PET-OMat-S (machine-learned potential) gives B1 Mo1 O4 (space group I-4) (remark: doubtful: it relaxed to a cell whose proportions differ from the given one's by over 8%) a unit cell volume (Z = 2) of 182.5 Å³ and a volume per atom of 15.21 Å³.

rVV10 gives Rh$_{3}$CoO$_{8}$ (space group R$\bar{3}$m, rhombohedral) (remark: doubtful) a unit cell volume (hexagonal axes, Z = 3) of 411.1 Å³.

r2SCAN gives kesterite-type SnMgCu$_{2}$Se$_{4}$ a unit cell volume (16 atoms) of 384.0 Å³ and a volume per atom of 24.00 Å³.

r²SCAN+U predicts that Ti$_{7}$AlF$_{24}$ (space group P$\bar{1}$, triclinic) has a unit cell volume (32 atoms) of 426.2 Å³.